DFT results

Compound & Symmetry & System & Functional & Remark & Result & lab value \\
\hline
monoclinic BaCoPtO4 & No. 8 & - & r2SCAN+U & - & theoretical direct band gap 1.41 eV & - \\
CuZnAuSiTe4 & I-4 & - & r²SCAN & - & shear modulus 23 GPa; Young's modulus E 61 GPa & - \\
PrMg12 & I4/mmm & - & r²SCAN & - & absorptive part of the interband relative permittivity at 0.5 eV 88; absorptive part of the interband relative permittivity at 0.75 eV 64; absorptive part of the interband relative permittivity at 1 eV 50; absorptive part of the interband relative permittivity at 1.25 eV 52; absorptive part of the interband relative permittivity at 1.5 eV 47; absorptive part of the interband relative permittivity at 2 eV 23 & - \\
C26H32Cl4N4O2Pt & P-1 & - & r2SCAN+rVV10 & - & electric field gradient V_zz at O 15.8 ×10²¹ V/m²; asymmetry parameter η of the O EFG tensor 0.16; magnitude of the O quadrupole coupling constant 9.77 MHz; highest nuclear quadrupole resonance frequency of oxygen 2.92 MHz & - \\
BaMgF4 & Cmc21 & - & revPBE+D3 & - & incompressibility 55 GPa & bulk modulus 60.65 GPa (orthorhombic, 293 K, adiabatic, Hill average of measured single-crystal constants, ultrasonic pulse) \\
(110)-oriented tetragonal MnTiN2 surface & No. 122 & - & r²SCAN & - & specific surface energy 1.96 J/m2 & - \\
orthorhombic TiRh2 & No. 65 & - & r²SCAN & - & absorptive part of the interband relative permittivity at 3 eV 31; absorptive part of the interband relative permittivity at 5 eV 8.3 & - \\
CsBa2Mn2H11 & I4/mmm & - & r²SCAN & - & wavelength of the dip in reflectivity 480 nm; minimum reflectance of the dip 8 % & - \\
tetragonal Mg4NbRh5 & No. 123 & - & r²SCAN & - & Fermi-level density of states 0.44 per eV per atom & - \\
tetragonal Nd2MgGe2 & No. 127 & - & r²SCAN & - & incompressibility 71 GPa & - \\
orthorhombic IrRh2Fe3Co2 & No. 69 & - & PBEsol & - & formation energy 0.03 eV/atom & - \\
trigonal CaBe2V2O8 & No. 147 & temperature: 300 & Boltzmann equation in PET-MAD, on a structure that the potential relaxed and DFT didn't & - & Tr(κ_L)/3 at 300 K (BTE, ML interatomic potential) 8.27 W/mK; κ_L along the highest-κ_L direction (BTE, MLIP, 300 K) 9.08 W/mK; smallest eigenvalue of κ_lat (ML potential, phonon BTE, T = 300 K) 6.65 W/mK; max/min LTC anisotropy at 300 K (MLIP-BTE) 1.37; direction-averaged LTC in the isotopically pure limit at 300 K (MLP-based phonon BTE) 8.30 W/mK; mean relative phonon linewidth at 300 K (BTE, machine-learning potential) 1.27 % & - \\
orthorhombic cupric telluride & - & neutral V_Cu center, Cu-rich & r2SCAN+rVV10 & - & E_f (unrelaxed) 0.54 eV; total magnetic moment change ΔM 0.0 μ_B & - \\
cubic CaMnO2 & No. 227 & - & r2SCAN+U & - & incompressibility 135 GPa & - \\
BaNi2Sn2O7 & I4/mmm & - & rigid-ion Morse (force field) & not the ground state & wavenumber of the lowest-lying optical phonon at the Brillouin zone centre (negative if imaginary) 111.8 cm^-1 & - \\
monoclinic Ca11Al14O32 & No. 5 & Ca_Al center, site 4c at 0.02 0.13 0.29 & r2SCAN with HSE06 band edges & further charges may be stable & number of unpaired electrons in the 0 charge state 1; number of unpaired electrons in the -1 charge state 0.00 & - \\